Calculations on CuMoO3F2 (space group No. 11) with r2SCAN+U yield a mean atoms-in-molecules (AIM) charge on Cu of 1.42 e, a mean atoms-in-molecules (AIM) charge on Mo of 2.96 e, a mean atoms-in-molecules (AIM) charge on O of -0.97 e and a mean atoms-in-molecules (AIM) charge on F of -0.74 e.
With r2SCAN+rVV10, we obtain for Rb4Al2S5 (space group No. 33) a mean atoms-in-molecules (AIM) charge on Rb of 0.81 e, a mean atoms-in-molecules (AIM) charge on Al of 2.34 e and a mean atoms-in-molecules (AIM) charge on S of -1.59 e.
Calculations on LaAu2Ga2 (space group No. 139) with r2SCAN meta-GGA yield a mean atoms-in-molecules (AIM) charge on La of 1.68 e, a mean atoms-in-molecules (AIM) charge on Au of -1.20 e and a mean atoms-in-molecules (AIM) charge on Ga of 0.36 e.
With r2SCAN+rVV10, we obtain for Pd3SnTe (space group No. 59) a mean atoms-in-molecules (AIM) charge on Pd of -0.30 e, a mean atoms-in-molecules (AIM) charge on Sn of 0.72 e and a mean atoms-in-molecules (AIM) charge on Te of 0.18 e.
With r2SCAN meta-GGA, we obtain for TaNbS (space group No. 129) a mean atoms-in-molecules (AIM) charge on Ta of 0.26 e, a mean atoms-in-molecules (AIM) charge on Nb of 0.89 e and a mean atoms-in-molecules (AIM) charge on S of -1.15 e.
Calculations on Ba3MgZn7 (space group No. 63) with r2SCAN meta-GGA yield a mean atoms-in-molecules (AIM) charge on Ba of 1.17 e, a mean atoms-in-molecules (AIM) charge on Mg of 1.32 e and a mean atoms-in-molecules (AIM) charge on Zn of -0.69 e.
Calculations on K2ZrBr2Cl4 (space group No. 12) with r2SCAN+rVV10 yield a mean atoms-in-molecules (AIM) charge on K of 0.88 e, a mean atoms-in-molecules (AIM) charge on Zr of 2.40 e, a mean atoms-in-molecules (AIM) charge on Br of -0.66 e and a mean atoms-in-molecules (AIM) charge on Cl of -0.71 e.
With r2SCAN meta-GGA, we obtain for Zr9TiIn2 (space group No. 123) a mean atoms-in-molecules (AIM) charge on Zr of 0.31 e, a mean atoms-in-molecules (AIM) charge on Ti of 0.25 e and a mean atoms-in-molecules (AIM) charge on In of -1.50 e.